formula	symmetry	case	method	result
SrLaAl	P6_3/mmc	(10-12) face	DFT-r2SCAN	work function 2.86 eV
Y2MnPdO6	P2_1/c	-	DFT-HSE06	calculated smallest direct gap 1.99 eV
Au4InP10	R3m	-	DFT-r2SCAN	elastic constant C11 157 GPa; elastic constant C12 67.0 GPa; elastic constant C13 48.9 GPa; elastic constant C33 189 GPa; elastic constant C44 37.2 GPa; elastic constant C14 13.0 GPa
Cs3NiO3	P21/c	temperature: 300	Boltzmann equation in r²SCAN+U	mean relative phonon linewidth at 300 K (BTE, r2SCAN+U) 6.47 %; relative contribution of phonon coherences to the lattice thermal conductivity at 300 K (BTE, r2SCAN+U) 42.56 %
MgInRhO4	P4122	-	DFT-r2SCAN	hull distance 9 meV per atom; E_coh 4.81 eV per atom; ρ 6.23 g/cm³
Bi2TeO6	Cmce	(110) face, terminated by O over Bi, from the bulk band edges	DFT-r2SCAN	conduction band minimum below the vacuum level 5.06 eV
Sc3GaO6	R-3	-	DFT-r2SCAN	vibrational contribution to the free energy at 50 K 70 meV per atom; vibrational contribution to the free energy at 100 K 70 meV per atom; vibrational contribution to the free energy at 200 K 64 meV per atom; vibrational contribution to the free energy at 298 K 51 meV per atom; vibrational contribution to the free energy at 600 K -24 meV per atom; vibrational contribution to the free energy at 1000 K -179 meV per atom
Mg6NiCrO8	P4/mmm	-	r²SCAN+U	shortest Ni–O bond length 2.07 Å; shortest Cr–O bond length 2.09 Å; shortest Mg–O bond length 2.09 Å
PtSe	R-3m	-	r²SCAN+rVV10	energy cost of exfoliation per unit area (ΔE_exf) 40.7 meV/Å^2; exfoliation energy per atom 124 meV per atom; Fermi-level DOS of the isolated layer 0.58 per eV per atom; Φ_monolayer 5.18 eV; vertical distance between the top and bottom atoms of a layer 3.87 Å
RbGaAs2O7	P-1	-	r²SCAN shifted to the HSE06 gap	long-wavelength refractive index 1.70; high-frequency relative permittivity 2.90; real refractive index (589 nm) 1.72; long-wavelength refractive-index anisotropy 0.031; optical birefringence at 589 nm 0.032; Abbe's number 50
Zr2Si	I4/mcm	+1.6% biaxial strain in the (001) plane, other dimensions held	PET-OMat-S (machine-learned potential)	lowest optical phonon frequency at Γ (imaginary shown as negative) 134.8 cm-1
Cs3RhI6	C2/m	-	r²SCAN+rVV10	average Bader volume per Cs atom 41.0 Å³; average Bader volume per Rh atom 16.4 Å³; average Bader volume per I atom 50.0 Å³